First-principles data

* N4 Na2 Pu1 Th1 (P2/m): r²SCAN energy above the hull (EAH) 65 meV per atom, energy of cohesion 4.80 eV atom⁻¹, mass per unit volume 7.71 g/cm³, formation energy E_f calculated with spin–orbit coupling (SOC) -1.039 eV atom⁻¹
* Ir1 O3 Sr1 (Cmcm): r²SCAN highest magnetic moment on any atom 0.40 μB, magnetization 0.00 T, absolute spin polarisation at the Fermi level 0.00 %, energy advantage of parallel spin alignment over the best alternative arrangement -6.8 meV per magnetic atom
* sodium calcium pyrophosphate (Na₂CaP₂O₇) (P1̄): GW (G0W0 from r2SCAN) computed E_gap 8.70 eV
* Cd1 Ga1 Sb1 Se1 (R3m): r2SCAN0 computed lowest direct band-gap energy E_dir 1.724 eV